Formula & Space group & System & Method & Remark & Result \\
\hline
α-quartz SiO2 & - & lithium interstitial & PBE0 & the host may rearrange around Li_i(-1) & (+/−) CTL above the VBM 7.16 eV \\
MgGa2O4 & P4122 & interstitial Ga & r²SCAN with HSE06 band edges & - & (+/0) CTL above the VBM 4.71 eV; donor ionization energy (+/0) 0.04 eV \\
baddeleyite-type HfO2 & - & calcium–calcium complex (Ca_Hf–Ca_Hf) & DFT-r2SCAN & the host may rearrange around Ca_Hf–Ca_Hf(-2) & (2−/4−) CTL above the VBM 1.23 eV \\
rhombohedral ScInO3 & #148 & native indium interstitial & DFT-HSE06 & - & (3+/+) CTL above the VBM 4.06 eV; (3+/+) CTL below the CBM 0.82 eV \\
ordered Hf0.5Zr0.5O2 & #65 & native zirconium interstitial & DFT-HSE06 & further charges may be stable & (3−/4−) CTL above the VBM 5.09 eV; (3−/4−) CTL below the CBM 0.22 eV \\
GaAlN2 & I-42d & Mn on Ga's site & DFT-HSE06 & - & (2+/+) CTL above the VBM 0.55 eV; (2+/+) CTL below the CBM 3.68 eV; (+/0) CTL above the VBM 1.08 eV; donor ionization energy (+/0) 3.15 eV; acceptor ionization energy (0/−) 1.96 eV; (0/−) CTL below the CBM 2.27 eV \\
rhombohedral ZrNBr & #166 & nitrogen antisite on the bromine site & DD-RSH-CAM & - & (2+/+) CTL above the VBM 0.82 eV; (2+/+) CTL below the CBM 2.08 eV \\
BaSi2O5 & Pnma & N on O's site, site 4c at 0.34 0.25 0.04 & DFT-HSE06 & further charges may be stable & acceptor ionization energy (0/−) 2.50 eV; (0/−) CTL below the CBM 4.11 eV \\
monoclinic C7H6Cl2N4 & #14 & substitutional sulfur on the chlorine site, 4e site (0.39, 0.1, 0.78) & DFT-HSE06 & - & (+/0) CTL above the VBM 0.69 eV; donor ionization energy (+/0) 2.96 eV; acceptor ionization energy (0/−) 2.27 eV; (0/−) CTL below the CBM 1.38 eV \\